Calculated properties

When Li4Ca(BO3)2 (space group Pnnm, orthorhombic) is calculated with r2SCAN meta-GGA, the conventional cell volume (26 atoms) is 256.9 Å³.

When ScTaO4 (space group C2/c) is calculated with r2SCAN meta-GGA, the conventional cell volume is 264.0 Å³ and the number of formula units Z is 4.

We ran r2SCAN meta-GGA on MoSi2 (space group Pnma, orthorhombic) and found that its conventional cell volume (Z = 4) is 168.9 Å³ and its volume per atom is 14.08 Å³.

When SrTl2Se2O8 (space group R-3m, rhombohedral) is calculated with HSE06 hybrid DFT, the conventional cell volume (hexagonal axes, 39 atoms) is 668.2 Å³.

We ran DFT (PBEsol) on MnFeNi2 (space group R3m) (remark: doubtful) and found that its conventional cell volume (hexagonal axes, Z = 3) is 123.6 Å³ and its volume per atom is 10.30 Å³.

We ran r²SCAN+rVV10 on Ir4Hg2B3 (space group Amm2) and found that its conventional cell volume (Z = 2) is 239.6 Å³.

We ran DFT (PBEsol) on CdZn3S4 (space group I-42m, tetragonal) and found that its conventional cell volume is 327.1 Å³ and its number of atoms in the cell is 16.

When GdHTe (space group P-6m2, hexagonal) is calculated with r2SCAN meta-GGA, the conventional cell volume (3 atoms) is 60.39 Å³.

When Ir3NiGa2 (space group P-3m1) is calculated with BEEF-vdW, the conventional cell volume is 83.15 Å³, the number of atoms in the cell is 6 and the volume per atom is 13.86 Å³.

When LiInMn2Sn2 (space group Imma) is calculated with r2SCAN meta-GGA, the conventional cell volume is 516.4 Å³, the number of formula units Z is 4 and the volume per atom is 21.52 Å³.

We ran PET-MAD-S 1.6 (machine-learned potential) on AgGa2Zn5 (space group I4/mmm, tetragonal) and found that its conventional cell volume is 245.2 Å³ and its number of atoms in the cell is 16.

We ran r²SCAN+U on Cu3HgMnSbO6 (space group P1, triclinic) and found that its conventional cell volume (Z = 1) is 160.6 Å³.

When Ba2LaSbO6 (space group P4/mmm) is calculated with DFT (PBEsol), the conventional cell volume is 165.5 Å³ and the number of formula units Z is 1.

When HfPdAgSi2 (space group I-4m2, tetragonal) is calculated with optB88-vdW, the conventional cell volume (Z = 2) is 164.3 Å³.

When HfGeSi4N8 (space group P1, triclinic) is calculated with GFN1-xTB (tight binding), the conventional cell volume (Z = 1) is 157.9 Å³ and the volume per atom is 11.28 Å³.

When K2SrZn2S4 (space group C2/m) is calculated with DFT (PBEsol), the conventional cell volume (Z = 2) is 445.8 Å³.